[r2SCAN meta-GGA] AlN, interstitial vanadium diffusion, doubly positive, unpaired electrons: 3 (remark: r2SCAN's barrier changed by +0.47 eV from the smaller supercell to the larger, so it may not be converged in the cell's size): ΔEm for migration in the (0 0 1) plane = 2.60 eV, migration barrier ΔEm in all three dimensions (upper limit) = 2.89 eV
[HSE06 on a learned potential's paths] 6H-ZnS, S vacancy diffusion, ion charge: -2, path: the easiest: Em = 1.64 eV
[r²SCAN on a learned potential's paths] alpha-Ti3SiC2, interstitial Ti (Ti_i) diffusion, path: the easiest: Em = 1.56 eV
[r2SCAN meta-GGA] polar orthorhombic HfO2, interstitial Fe (Fe_i) diffusion, net charge 0, unpaired electrons: 2: migration energy barrier along the [0 0 1] direction = 1.57 eV, upper limit of the migration energy within the (0 1 0) plane = 1.82 eV, migration barrier ΔEm in all three dimensions (upper limit) = 3.13 eV
[HSE06 on a learned potential's paths] Pb4ZrTi3O12 (space group I4mm), O vacancy diffusion, ion charge: -2, path: the easiest: Em = 0.68 eV
[r²SCAN on a learned potential's paths] Zn2GeSiN4 (space group I-4), interstitial Zn (Zn_i) diffusion, ion charge: 2, path: the easiest: Em = 0.60 eV
[RPA+ on r²SCAN's orbitals] ordered crystalline InGaZnO4, interstitial B (B_i) diffusion, triply positive (remark: this method missed its lab check): diffusion barrier along [0 1 0] = 1.35 eV
[HSE06 on a learned potential's paths] Mg2CdTeSe2 (space group Cmc21), Mg migration by the vacancy mechanism, charge: 2, path: the easiest: Em = 0.77 eV